DFT results

diiron silicide [P6₃/mmc] was studied in DFT (PBEsol), where its unit cell volume equals 65.00 Å³, its number of formula units Z equals 2 and its volume per atom equals 10.83 Å³.